Computed values

- Cs2ZnCl4 [Pnma, no. 62]: r²SCAN and r²SCAN+rVV10 static dielectric constant 7
- monoclinic La2NiMnO6: r²SCAN+U and HSE06 static dielectric constant 23
- La2Br4ICl [Amm2, no. 38]: r2SCAN static dielectric constant 9
- LaYSb2O8 [I-4, no. 82]: r2SCAN static dielectric constant 20
- BiSbSe3 [Pnma, no. 62]: r²SCAN and r²SCAN+rVV10 static dielectric constant 46
- MgSbSe2I [C2/m, no. 12], -0.8% uniaxial strain along [100]: PBEsol static dielectric constant 28
- SiCN2 [Pmn21, no. 31], +3% biaxial strain in the (001) plane, other dimensions held: PBEsol static dielectric constant 9
- CdZn5S4Se2 [P3m1], at 2 GPa: PBEsol static dielectric constant 9
- ScGa3N4 [Cm]: r2SCAN static dielectric constant 11
- CaMgAsN3 [P21, no. 4]: PBEsol static dielectric constant 11
- AlCrF5 [Immm, no. 71]: r²SCAN+U and HSE06 (remark: has imaginary modes) static dielectric constant 6
- Mg2AgInS4 [I-42m, no. 121]: r²SCAN+D4 static dielectric constant 7
- MgNbOsAl [F-43m]: PBEsol (remark: doubtful) static dielectric constant 53
- Co3VSe2S2 [Cmm2, no. 35]: r²SCAN and HSE06 static dielectric constant 14
- V5W3O20 [P1]: r²SCAN+U and HSE06 static dielectric constant 15
- KGd2CuSe4 [Cmcm, no. 63]: r²SCAN+rVV10 and PBEsol static dielectric constant 16